crystal; theory; calculated band gap [eV]; measured
rock-salt SrO; hybrid DFT (HSE06); 4.77; band gap = 6.0 eV